Computed values

monoclinic Lu2Si2O7 (lutetium pyrosilicate) in No. 12, N_O, 2c site (0, 0, 0.5) by r2SCAN with HSE06 band edges -> E_ZPL (electron capture, initial charge 0) 3.66 eV, d_FC (electron capture, initial charge state 0) 1.28 eV, average phonon energy for electron capture in charge state 0 84 meV, S (Huang–Rhys, lower bound) for e⁻ capture at q = 0 15.3, photoluminescence peak energy for radiative recombination of a conduction-band electron with the defect in charge state 0 2.38 eV